Simulation summary

Calculations on K2Se2P2TeS in P1, No. 1 with DFT-PBEsol (remark: doubtful: the cell and its end members may not have kept one structure) yield a mixing enthalpy with respect to Cc KSePS and Cc KSePTe of 11.98 meV per atom.